Calculated properties

crystal & symmetry & system & functional & remark & result \\
\hline
intermetallic La$_2$Rh$_2$Sn (11$\bar{1}$) surface & No. 15 & - & r²SCAN & - & surface energy 1.0 J/m² \\
Y3Fe2Ir4 & P-1 & - & r²SCAN & - & states at Fermi level with spin-orbit coupling 0.61 per eV per atom; cohesive energy with spin-orbit coupling 5.93 eV/atom \\
AuGeS & Pmn21 & - & r²SCAN & - & resistivity times mean free path along worst axis 26.8 ×10⁻¹⁶ Ω m² \\
Ca2V(HPO4)2(PO4)·H2O & C2/c & - & r2SCAN+U & - & quadrupole coupling size (V) 10.2 MHz; highest NQR line (V) 2.10 MHz \\
LuHCl & R-3m & electrons & r2SCAN+SOC & The undoped crystal's own electrons and holes change the coefficient by 10 μV/K or more up to 10²¹ per cm³ at 300 K, up to 10²¹ at 600 K and up to 10²¹ at 900 K, and the second set's often at heavier doping and lower temperature too. Those values hang on the overlap, and on giving electrons and holes the same relaxation time. r2SCAN can close a real gap. HSE06 gives these bands no gap & Seebeck coefficient at 900 K (doping 1e+18 per cm³) -35 μV/K; Seebeck coefficient at 900 K (doping 1e+19 per cm³) -35 μV/K; Seebeck coefficient at 900 K (doping 1e+20 per cm³) -38 μV/K; Seebeck coefficient at 900 K (doping 1e+21 per cm³) -46 μV/K \\
orthorhombic iron diarsenide (010) deposited on tetragonal CsAgO(101), lattice match 3 & - & - & r2SCAN+rVV10 with HSE06 band edges & - & valence offset (film less substrate) 0.00437 eV; conduction offset (film less substrate) -1.41 eV \\
intermetallic Fe$_2$RhAu & No. 139 & - & r²SCAN & - & field gradient Vzz (Fe) 3.12 ×10²¹ V/m²; field gradient's asymmetry (Fe) 0.00; field gradient's asymmetry (Rh) 0.00 \\
intermetallic Mg$_2$RhAu$_4$ & No. 139 & - & r²SCAN & - & absorption of a small sphere in water (400 to 700 nm) 16 μm²/μm³; absorption of a small sphere in water (700 to 1350 nm) 4.6 μm²/μm³ \\
LaCo2 & P6/mmm & (11-20) surface, 9.7 Å film & GGA-PBEsol & - & mean distance to the nearest neighbour 2.446 Å; distance between the film's outermost nuclei 7.903 Å; shortest distance between two atoms 2.156 Å \\
L12 TaCo$_3$ & No. 221 & - & HSE & without LO-TO splitting & highest zone-center phonon 307 cm⁻¹ \\
SrAg$_2$PdF$_6$ (strontium silver palladium fluoride) & No. 14 & - & r²SCAN & - & hole mass (at 21° from a) 2.2 m_e; hole mass (at 10° from [101]) 7.5 m_e; hole mass (along b) 19 m_e \\
Mg$_5$Sn$_3$Ge$_2$P$_{10}$ & No. 82 & - & r²SCAN & - & formation energy -0.4 eV per atom \\